Computed values

Calculations on AlSr₂GeP (P2₁/m, No. 11) (at 300 K) with r2SCAN+rVV10 yield a κL ∥ a (within one 100 nm grain) of 1.2 W/(m·K), a κL ∥ b (within one 100 nm grain) of 3.4 W/(m·K) and a lattice thermal conductivity along the c axis within a single 100 nm grain of 1.1 W/(m·K).
Calculations on ordered In₁.₅Al₀.₅O₃ (R3̄, No. 148) (at 300 K) with DFT-r2SCAN yield a κL ∥ a (within one 100 nm grain) of 6.5 W/(m·K), a κL ∥ b (within one 100 nm grain) of 6.5 W/(m·K) and a lattice thermal conductivity along the c axis within a single 100 nm grain of 5.2 W/(m·K).
With DFT-r2SCAN, we obtain for InLaBa₃O₆ (R3̄c, No. 167) (at 600 K) a κL ∥ a (within one 100 nm grain) of 1.3 W/(m·K), a κL ∥ b (within one 100 nm grain) of 1.3 W/(m·K) and a lattice thermal conductivity along the c axis within a single 100 nm grain of 2.3 W/(m·K).
With r2SCAN+U, we obtain for VCaP₂O₇ (P1̄, No. 2) (at 600 K) a κL ∥ a (within one 100 nm grain) of 1.6 W/(m·K), a κL ∥ b (within one 100 nm grain) of 2.0 W/(m·K) and a lattice thermal conductivity along the c axis within a single 100 nm grain of 1.7 W/(m·K).
With r2SCAN+U, we obtain for alpha-Co₂P₂O₇ (at 600 K) a κL ∥ a (within one 100 nm grain) of 2.1 W/(m·K), a κL ∥ b (within one 100 nm grain) of 1.9 W/(m·K) and a lattice thermal conductivity along the c axis within a single 100 nm grain of 2.0 W/(m·K).
Calculations on Th₂NaK₃O₆ (C2/c, No. 15) (at 300 K) with DFT-r2SCAN yield a κL ∥ a (within one 100 nm grain) of 1.6 W/(m·K), a κL ∥ b (within one 100 nm grain) of 1.6 W/(m·K) and a lattice thermal conductivity along the c axis within a single 100 nm grain of 1.1 W/(m·K).
Calculations on perovskite MgNaH₃ (at 300 K) with DFT-r2SCAN yield a κL ∥ a (within one 100 nm grain) of 4.3 W/(m·K), a κL ∥ b (within one 100 nm grain) of 4.2 W/(m·K) and a lattice thermal conductivity along the c axis within a single 100 nm grain of 3.9 W/(m·K).
With r2SCAN+rVV10, we obtain for AlAgBa₂S₄ (P2₁/c, No. 14) (at 300 K) a κL ∥ a (within one 100 nm grain) of 0.77 W/(m·K), a κL ∥ b (within one 100 nm grain) of 0.59 W/(m·K) and a lattice thermal conductivity along the c axis within a single 100 nm grain of 0.67 W/(m·K).
Calculations on Mn₃O₂F₄ (P4₂/mnm, No. 136) (at 300 K) with r2SCAN+U yield a κL ∥ a (within one 100 nm grain) of 5.2 W/(m·K), a κL ∥ b (within one 100 nm grain) of 5.2 W/(m·K) and a lattice thermal conductivity along the c axis within a single 100 nm grain of 8.2 W/(m·K).
Calculations on CuRb₂Br₂Cl₂ (Cmce, No. 64) (at 300 K) with r2SCAN+rVV10 yield a κL ∥ a (within one 100 nm grain) of 0.43 W/(m·K), a κL ∥ b (within one 100 nm grain) of 0.84 W/(m·K) and a lattice thermal conductivity along the c axis within a single 100 nm grain of 0.87 W/(m·K).
With r2SCAN+rVV10, we obtain for In₂ZnSe₂S₂ (C2, No. 5) (at 600 K) a κL ∥ a (within one 100 nm grain) of 2.0 W/(m·K), a κL ∥ b (within one 100 nm grain) of 1.8 W/(m·K) and a lattice thermal conductivity along the c axis within a single 100 nm grain of 1.8 W/(m·K).
With DFT-r2SCAN, we obtain for RhLi₄SbO₆ (C2, No. 5) (at 300 K) a κL ∥ a (within one 100 nm grain) of 3.1 W/(m·K), a κL ∥ b (within one 100 nm grain) of 2.8 W/(m·K) and a lattice thermal conductivity along the c axis within a single 100 nm grain of 2.2 W/(m·K).
Calculations on Cr₃AlMn₂S₈ (R3̄m, No. 166) (at 300 K) with DFT-r2SCAN yield a κL ∥ a (within one 100 nm grain) of 7.6 W/(m·K), a κL ∥ b (within one 100 nm grain) of 7.6 W/(m·K) and a lattice thermal conductivity along the c axis within a single 100 nm grain of 6.9 W/(m·K).
Calculations on KLiSi2O5 (P21) (at 600 K) with DFT-r2SCAN yield a κL ∥ a (within one 100 nm grain) of 0.95 W/(m·K), a κL ∥ b (within one 100 nm grain) of 2.1 W/(m·K) and a lattice thermal conductivity along the c axis within a single 100 nm grain of 1.9 W/(m·K).
Calculations on ordered NiGe₀.₁₂₅Si₀.₈₇₅ (P1̄, No. 2) (at 600 K) with DFT-r2SCAN (remark: metallic, and in good metals electrons carry most of the heat; the lattice part leaves out scattering by electrons, so may be too high) yield a κL ∥ a (within one 100 nm grain) of 3.2 W/(m·K), a κL ∥ b (within one 100 nm grain) of 3.1 W/(m·K) and a lattice thermal conductivity along the c axis within a single 100 nm grain of 3.0 W/(m·K).
Calculations on VCaLiF₆ (P312, No. 149) (at 300 K) with r2SCAN+U yield a κL ∥ a (within one 100 nm grain) of 2.7 W/(m·K), a κL ∥ b (within one 100 nm grain) of 2.7 W/(m·K) and a lattice thermal conductivity along the c axis within a single 100 nm grain of 3.1 W/(m·K).